{"compound": "Ru2Cu4Si", "space_group": "Ama2", "method": "r²SCAN", "volume of the conventional unit cell [Å³]": 1691, "number of atoms in the cell": 140, "volume per atom [Å³]": 12.08}
{"compound": "CsRh5ZnP2", "space_group": "P4/mmm", "method": "r²SCAN", "volume of the conventional unit cell [Å³]": 168.8, "number of atoms in the cell": 9}
{"compound": "YAl2", "space_group": "Fd-3m", "method": "PBEsol", "volume of the conventional unit cell (24 atoms) [Å³]": 475.9}
{"compound": "Cs2HfO3", "space_group": "P63/mcm", "method": "HSE06", "volume of the conventional unit cell (24 atoms) [Å³]": 449.0}